DFT results

- AgCu2Al2 (space group P3m1): PET-MAD-S 1.6 (machine-learned potential) unit cell volume 75.02 Å³, number of formula units Z 1
- InGa2Al2As5 (space group #8): SevenNet-l3i5 (machine-learned potential) unit cell volume 497.3 Å³, number of formula units Z 2